Crystal	Symmetry	Functional	Remark	Result
Ca2ZnGe2O7	P-421m	r²SCAN shifted to the HSE06 gap	-	n(0) 1.74; electronic part of the relative permittivity (ε_el) 3.01; refractive index at a wavelength of 589 nm 1.76; long-wavelength birefringence 0.050; optical birefringence at 589 nm 0.052; Abbe number V_d 46
HgGa2S2	C2/m	r²SCAN+rVV10	-	V/N 22.7 Å3/atom
tetragonal Ti5Si4(100)/orthorhombic RuSb2(010) junction, lattice match 3	-	r²SCAN+rVV10	this method failed a lab check: work of separation	interface separation energy 2.71 J/m^2
MoAl4	Cm	DFT (r2SCAN)	-	Mo RMS displacement per axis at 298 K 0.055 angstrom; Al RMS displacement per axis at 298 K 0.085 angstrom
LaY2Ag	P4mm	DFT (r2SCAN)	-	interstitial electron count per f.u. 0.15
monteponite (CdO)	-	DFT (PBEsol)	-	density of electronic states g(E) within roughly 0.4 eV on either side of the Fermi level 0.303 states/eV per atom
C26H24MnN6O2S2	P-1	r²SCAN+rVV10	-	calculated band gap 1.84 eV
1:2 ordered perovskite Ba3CoTa2O9	-	r²SCAN+U	-	formation energy relative to the convex hull 0.0 meV per atom; ρ 7.87 g/cm³; SOC-corrected formation energy -3.149 eV/atom